Within r2SCAN and r2SCAN+rVV10, TiCu2Cs2Se4 (P42/mcm, #132) is found to have a static dielectric constant ε0 of 8.0.
Within r2SCAN and r2SCAN+rVV10, CaSb2F12 (C2, #5) is found to have a static dielectric constant ε0 of 4.5.
Within PBEsol, SnZnS3 (R-3, #148) is found to have a static dielectric constant ε0 of 13.4.
samarium aluminate perovskite was studied in PBE, where its static dielectric constant ε0 equals 20.4. In experiments on it, the static permittivity is 19.
ScAlCO (P63mc) was studied in HSE06, where its static dielectric constant ε0 equals 17.7.
Tl2Ti4O9 (C2/m) was studied in r²SCAN (remark: has imaginary modes), where its static dielectric constant ε0 equals 37.9.
Within PBEsol, post-perovskite calcium stannate is found to have a static dielectric constant ε0 of 13.7. When CaSnO3 (perovskite, Pnma) is measured, the static permittivity is 14 (ceramic, 293 K, at 1 MHz).
Pt3Mg2O8 (R-3m, #166) was studied in r²SCAN, where its static dielectric constant ε0 equals 9.4.
zinc-blende gallium nitride was studied in LDA, where its static dielectric constant ε0 equals 10.1. When it is measured, the static permittivity is 9.3 (zincblende).
ZnMg2SeTe2 (I-4m2, #119) was studied in PBEsol, where its static dielectric constant ε0 equals 8.9.
Within r²SCAN, calcium metavanadate (C2/m, #12) is found to have a static dielectric constant ε0 of 11.3. Measurements on CaV2O6 (C2/m) find a static permittivity of 10.2 (monoclinic, ceramic, microwave frequency, 95.5% dense).
Within r²SCAN, Al3ZnGeN5 (P2221, #17) is found to have a static dielectric constant ε0 of 8.7.